{"compound": "orthorhombic PbBiFeTiO6", "space_group": "Imm2, No. 44", "method": "r2SCAN+U", "electrons per atom (filled shells, Bi 6p)": 1.3, "band centre from the valence band top (filled shells, Bi 6p) [eV]": -3.97, "electrons per atom (filled shells, Fe 3d)": 5.7, "band centre from the valence band top (filled shells, Fe 3d) [eV]": -5.69, "electrons per atom (filled shells, Ti 3d)": 1.9, "band centre from the valence band top (filled shells, Ti 3d) [eV]": -3.59}
{"compound": "Cs2BiCu3F12", "space_group": "R-3m", "method": "r2SCAN+U", "electrons per atom (filled shells, Cu 3d)": 9.1, "band centre from the valence band top (filled shells, Cu 3d) [eV]": -3.18, "electrons per atom (filled shells, F 2p)": 5.7, "band centre from the valence band top (filled shells, F 2p) [eV]": -3.42}
{"compound": "tetragonal intermetallic ZnSn4", "space_group": "I4/mmm, No. 139", "method": "r2SCAN", "electrons per atom (filled shells, Zn 3d)": 9.9, "band centre from the Fermi level (filled shells, Zn 3d) [eV]": -7.86, "electrons per atom (filled shells, Sn 5s)": 1.6, "band centre from the Fermi level (filled shells, Sn 5s) [eV]": -6.99, "electrons per atom (filled shells, Sn 5p)": 2.6, "band centre from the Fermi level (filled shells, Sn 5p) [eV]": -3.16}
{"compound": "Ca2ScPd4Ga3", "space_group": "P-4m2", "method": "r2SCAN", "electrons per atom (filled shells, Sc 3d)": 1.8, "band centre from the Fermi level (filled shells, Sc 3d) [eV]": -2.26, "electrons per atom (filled shells, Pd 4d)": 9.3, "band centre from the Fermi level (filled shells, Pd 4d) [eV]": -3.57, "electrons per atom (filled shells, Ga 4s)": 1.4, "band centre from the Fermi level (filled shells, Ga 4s) [eV]": -6.61}